orthorhombic CN2Ru3 [Amm2, no. 38] | PBEsol | minimum optical phonon frequency ω_min at the Γ point (imaginary modes negative): -141.6 cm-1
rhombohedral Bi4Ga4HgSe [R3m, no. 160] | r2SCAN | minimum optical phonon frequency ω_min at the Γ point (imaginary modes negative): 19.35 cm-1
LaLiO2 [R-3m] | MACE-MPA-0 (machine-learned potential) | minimum optical phonon frequency ω_min at the Γ point (imaginary modes negative): 174.0 cm-1
tetragonal CoZr5 [P4/mmm, no. 123], +4.5% shear deformation between [100] and [001] | r2SCAN | minimum optical phonon frequency ω_min at the Γ point (imaginary modes negative): 58.70 cm-1
SrLaZnNbO6 [P1], on the lattice of BaLaZnNbO6 | r2SCAN | minimum optical phonon frequency ω_min at the Γ point (imaginary modes negative): 26.84 cm-1
Al2AsSb [R3m] | PBEsol | minimum optical phonon frequency ω_min at the Γ point (imaginary modes negative): 56.21 cm-1 | mean κ_lat (T = 300 K): 33.89 W m-1 K-1 | lattice thermal conductivity perpendicular to the c axis at 300 K: 36.95 W m-1 K-1 | c-axis component of the lattice thermal conductivity tensor at 300 K: 27.75 W m-1 K-1 | κ_l,avg (300 K, no isotope scattering): 34.41 W m-1 K-1
TiMnRhSn [F-43m] | LDA | minimum optical phonon frequency ω_min at the Γ point (imaginary modes negative): 214.1 cm-1
rhombohedral SSc4 [R-3m, no. 166] | PBEsol | minimum optical phonon frequency ω_min at the Γ point (imaginary modes negative): 80.74 cm-1
In2Al3N4Sb [R3m] | PBEsol | minimum optical phonon frequency ω_min at the Γ point (imaginary modes negative): 22.04 cm-1
tetragonal Ag2Rh5 [I4/mmm, no. 139], +3% uniaxial deformation along [001] | PBEsol | minimum optical phonon frequency ω_min at the Γ point (imaginary modes negative): 62.63 cm-1
orthorhombic Cu3Pt2Y [Imm2, no. 44] | MACE-MPA-0 (machine-learned potential) | minimum optical phonon frequency ω_min at the Γ point (imaginary modes negative): 55.37 cm-1
KHBr2 [R-3m] | r²SCAN+D3(BJ) | minimum optical phonon frequency ω_min at the Γ point (imaginary modes negative): 57.29 cm-1 | direction-averaged optical dielectric constant: 2.324 | static refractive index n(0) averaged over directions: 1.524 | optical anisotropy Δn (n_e − n_o): 0.257
B-O5V2 [C2/c, no. 15], +4.5% shear deformation between [001] and [010] | r2SCAN | minimum optical phonon frequency ω_min at the Γ point (imaginary modes negative): 116.9 cm-1 | direction-averaged optical dielectric constant: 7.830 | static refractive index n(0) averaged over directions: 2.798 [measured: unstrained O5V2 (Pmmn): electronic permittivity 4, refractive index 2.42]
tetragonal AgAu4Ba2Sb3 [P-4m2, no. 115] | PBEsol | minimum optical phonon frequency ω_min at the Γ point (imaginary modes negative): -34.18 cm-1
cubic BaMgNa2 [Fm-3m, no. 225] | vdW-DF3-opt2 | minimum optical phonon frequency ω_min at the Γ point (imaginary modes negative): 90.37 cm-1
rhombohedral CN3Zr4 [R-3m, no. 166] | PET-MAD-S 1.6 (machine-learned potential) | minimum optical phonon frequency ω_min at the Γ point (imaginary modes negative): 115.1 cm-1
Fr2AsIBr4 [I4mm], on the lattice of Fr2PIBr4 | PBEsol | minimum optical phonon frequency ω_min at the Γ point (imaginary modes negative): 26.47 cm-1 | direction-averaged optical dielectric constant: 3.896 | static refractive index n(0) averaged over directions: 1.974 | optical anisotropy Δn (n_e − n_o): -0.139
orthorhombic PbSc [Cmcm, no. 63] | r2SCAN | minimum optical phonon frequency ω_min at the Γ point (imaginary modes negative): 38.74 cm-1
monoclinic Ag2MgSe3SnTe [Cm, no. 8] | PET-OMat-S (machine-learned potential) | minimum optical phonon frequency ω_min at the Γ point (imaginary modes negative): 28.19 cm-1
Sr2ScNbO6 [Fm-3m] | N12 | minimum optical phonon frequency ω_min at the Γ point (imaginary modes negative): -144.3 cm-1
trigonal AlInP2 [P3m1, no. 156], under 4 GPa pressure | PET-OMat-S+D3(BJ) (machine-learned potential) | minimum optical phonon frequency ω_min at the Γ point (imaginary modes negative): 56.89 cm-1 | mean κ_lat (T = 300 K): 27.34 W m-1 K-1 | lattice thermal conductivity perpendicular to the c axis at 300 K: 30.50 W m-1 K-1 | c-axis component of the lattice thermal conductivity tensor at 300 K: 21.04 W m-1 K-1 | κ_l,avg (300 K, no isotope scattering): 27.40 W m-1 K-1
Mo2Sn3Pb [Fmm2] | HSE06 | minimum optical phonon frequency ω_min at the Γ point (imaginary modes negative): 87.56 cm-1
MgSc2O4 [Cmce] | PBEsol | minimum optical phonon frequency ω_min at the Γ point (imaginary modes negative): -186.2 cm-1 | direction-averaged optical dielectric constant: 4.349 | static refractive index n(0) averaged over directions: 2.085
cubic CaF6Sn [Fm-3m, no. 225] | PBEsol | minimum optical phonon frequency ω_min at the Γ point (imaginary modes negative): -28.48 cm-1 | direction-averaged optical dielectric constant: 1.912 | static refractive index n(0) averaged over directions: 1.383 | optical anisotropy Δn (n_e − n_o): 0.000